Simulation summary

When the (20-21) face of kotulskite (palladium monotelluride) (space group P63/mmc) is calculated with r2SCAN, the surface energy is 0.5 J/m².
We ran r2SCAN on the (203) face of In5SnSb3Te (space group P1) and found that its surface energy is 0.4 J/m².